DFT results

Task: estimate the r2SCAN+rVV10 result for Na3LiU2Se6 (C2/m, #12).
Answer: nearest neighbours (U–Se) 2.82 Å, nearest neighbours (Li–Se) 2.90 Å and nearest neighbours (Na–Se) 2.95 Å

Task: estimate the r²SCAN result for AgScHfS4 (Imma, #74).
Answer: nearest neighbours (Ag–S) 2.49 Å, nearest neighbours (Hf–S) 2.53 Å and nearest neighbours (Sc–S) 2.58 Å

Task: estimate the r2SCAN+U result for Ba2LaMoO6 (C2/m).
Answer: nearest neighbours (Mo–O) 1.91 Å, nearest neighbours (La–O) 2.36 Å and nearest neighbours (Ba–O) 2.75 Å

Q: What does r²SCAN give for Zr6SiAs2 (P-62m, #189)?
A: The nearest neighbours (Zr–Si) is 2.66 Å and the nearest neighbours (Zr–As) is 2.78 Å.

Task: estimate the r²SCAN result for Sn2P2S6 (Pc).
Answer: nearest neighbours (P–S) 2.01 Å and nearest neighbours (Sn–S) 2.67 Å

Task: estimate the r2SCAN+rVV10 result for Mg4NCl5 (C2/m, #12).
Answer: nearest neighbours (Mg–N) 2.12 Å and nearest neighbours (Mg–Cl) 2.43 Å

Task: estimate the r2SCAN+rVV10 result for GeSe2 (Ibam, #72).
Answer: nearest neighbours (Ge–Se) 2.37 Å

Task: estimate the r²SCAN result for Ta4NbMn5 (P4/mmm).
Answer: nearest neighbours (Nb–Mn) 2.64 Å and nearest neighbours (Ta–Mn) 2.64 Å

Task: estimate the r²SCAN result for La2AgZn3Ge4 (P-4m2, #115).
Answer: nearest neighbours (Zn–Ge) 2.43 Å, nearest neighbours (Ag–Ge) 2.64 Å and nearest neighbours (La–Ge) 3.33 Å

Q: What does r2SCAN+rVV10 give for Rb4EuI6 (R-3c, #167)?
A: The nearest neighbours (Eu–I) is 3.22 Å and the nearest neighbours (Rb–I) is 3.62 Å.

Task: estimate the r²SCAN result for Zr6C5 (P3112, #151).
Answer: nearest neighbours (Zr–C) 2.25 Å

Q: What does r2SCAN+U give for CaNiO3 (I4/mcm, #140)?
A: The nearest neighbours (Ni–O) is 1.88 Å and the nearest neighbours (Ca–O) is 2.36 Å.

Task: estimate the r²SCAN result for Rb4IrO4 (I4/m, #87).
Answer: nearest neighbours (Ir–O) 1.92 Å and nearest neighbours (Rb–O) 2.72 Å

Task: estimate the r2SCAN+U result for KLiMn2Si4O12 (C2/m).
Answer: nearest neighbours (Si–O) 1.59 Å, nearest neighbours (Mn–O) 1.86 Å, nearest neighbours (Li–O) 2.09 Å and nearest neighbours (K–O) 3.04 Å

Task: estimate the r²SCAN result for La2PtAu3Sn4 (P-4m2, #115).
Answer: nearest neighbours (Au–Sn) 2.65 Å, nearest neighbours (Pt–Sn) 2.70 Å and nearest neighbours (La–Pt) 3.46 Å

Task: estimate the r²SCAN result for TmMn6Ga2Sn4 (P6/mmm, #191).
Answer: nearest neighbours (Mn–Ga) 2.60 Å, nearest neighbours (Mn–Sn) 2.85 Å, nearest neighbours (Sn–Sn) 2.91 Å and nearest neighbours (Tm–Sn) 2.97 Å

Q: What does r²SCAN give for IrO(PO4) (C2/c, #15)?
A: The nearest neighbours (P–O) is 1.53 Å and the nearest neighbours (Ir–O) is 1.86 Å.

Task: estimate the r²SCAN result for NiPt2 (Pm, #6).
Answer: nearest neighbours (Ni–Pt) 2.56 Å, nearest neighbours (Pt–Pt) 2.61 Å and nearest neighbours (Ni–Ni) 2.63 Å

Q: What does r²SCAN give for Y2ZrIr4Ge3 (P-4m2, #115)?
A: The nearest neighbours (Ir–Ge) is 2.43 Å, the nearest neighbours (Zr–Ir) is 2.64 Å and the nearest neighbours (Y–Ge) is 3.12 Å.

Task: estimate the r2SCAN+U result for Li4ScCrO6 (C2, #5).
Answer: nearest neighbours (Cr–O) 1.81 Å, nearest neighbours (Li–O) 2.01 Å and nearest neighbours (Sc–O) 2.05 Å

Q: What does r²SCAN give for Ni3RhCu2 (C2/c, #15)?
A: The nearest neighbours (Ni–Cu) is 2.47 Å and the nearest neighbours (Ni–Rh) is 2.50 Å.

Task: estimate the r2SCAN+rVV10 result for Cs3BiO4 (Imm2, #44).
Answer: nearest neighbours (Bi–O) 1.99 Å and nearest neighbours (Cs–O) 2.70 Å

Q: What does r2SCAN+rVV10 give for BaSr2Pd2 (Cmc21, #36)?
A: The nearest neighbours (Pd–Pd) is 2.87 Å, the nearest neighbours (Sr–Pd) is 3.08 Å and the nearest neighbours (Ba–Pd) is 3.14 Å.

Task: estimate the r²SCAN result for Sc2MgAg (Fm-3m, #225).
Answer: nearest neighbours (Sc–Ag) 3.02 Å and nearest neighbours (Sc–Mg) 3.02 Å